CaRhIn6 in P4/mmm, tetragonal / DFT (r2SCAN) / ε′(633 nm) -0.37 / imaginary part of the dielectric constant at a wavelength of 633 nm 28
LaSb3S6 in P21/m, monoclinic / r²SCAN+rVV10 / m_e* 0.53 mₑ
KAuF4 in I4/mcm, tetragonal / DFT (r2SCAN) / K 3p orbital occupancy per atom 6.0 / occupied K 3p band centre relative to the VBM -9.91 eV / Au 5d orbital occupancy per atom 8.6 / occupied Au 5d band centre relative to the VBM -2.65 eV / F 2p orbital occupancy per atom 5.6 / occupied F 2p band centre relative to the VBM -2.64 eV
La2AlCrS6 in P21/c, monoclinic / DFT (r2SCAN) / formation energy -1.82 eV/atom
BaAgSn2S4 in Cmcm / r²SCAN+rVV10 / 450 nm reflectance 37 % / 550 nm reflectance 33 % / 633 nm reflectance 31 % / 650 nm reflectance 30 %
Ag2Mo3O10 in C2/m, monoclinic / DFT (r2SCAN) / theoretical energy band gap 0.13 eV
CuLi8 in I4/mmm, tetragonal / PET-OMat-S (machine-learned potential) (remark: without LO-TO splitting) / maximum zone-center phonon frequency (no LO-TO splitting) 369 cm^-1
Pt4Zn3In in I4/mmm, tetragonal / DFT (r2SCAN) / bulk elastic modulus 190 GPa
C3H8CaNO7P in P21, monoclinic, free carriers (electrons) / HSE06+SOC / largest ratio of power factor to scattering time at 300 K 5.0 ×10¹⁰ W/(m K² s) / largest ratio of power factor to scattering time at 600 K 6.2 ×10¹⁰ W/(m K² s) / largest ratio of power factor to scattering time at 900 K 5.3 ×10¹⁰ W/(m K² s)
ordered Ta0.5Nb0.5Sb in Pmm2, orthorhombic / DFT (PBEsol) / lowest optical phonon frequency at Γ (imaginary shown as negative) 51.61 cm^-1
Mg2HgZn3Te6 in P3m1 / DFT (PBEsol) / lowest optical phonon frequency at Γ (imaginary shown as negative) 18.86 cm^-1
MgGaSn2 in P4/mmm, tetragonal / DFT (r2SCAN) / bulk elastic modulus 51 GPa